Computed values

formula, space group, method, remark, result
niobium oxide phosphate (NbO(PO₄)), No. 85, DFT (r2SCAN), -, unit-cell volume (14 atoms) 169.1 Å³
MoCrB2, I41md, DFT (PBE), -, unit-cell volume 150.9 Å³; number of atoms in the cell 16; volume per atom 9.434 Å³
Ba2BiInSe5, Cmc21, MS2, -, unit-cell volume 1101 Å³; number of atoms in the cell 36; volume per atom 30.59 Å³
Sr(OH)₂·2H₂O, No. 42, r²SCAN+rVV10, -, unit-cell volume 434.3 Å³; number of atoms in the cell 44
Hg₄S₃Te, No. 8, PET-MAD-S 1.6 (machine-learned potential), -, unit-cell volume 452.9 Å³; number of atoms in the cell 16
TaSBr3, P-1, r²SCAN+rVV10, -, unit-cell volume 288.3 Å³; number of formula units Z 2; volume per atom 28.83 Å³
TaSi₅C₃Ge₃, No. 156, DFT (PBE), -, unit-cell volume 193.4 Å³; number of formula units Z 1
NiPt₃, No. 123, OFR2, not the ground state, unit-cell volume 56.12 Å³; number of formula units Z 1